First-principles data

Na₄Mg₂Sn₆B₉N₉Se₁₆ (space group P6̄m2)
functional: r2SCAN+rVV10, for its lowest face
surface formation energy per unit area: 0.12 J/m^2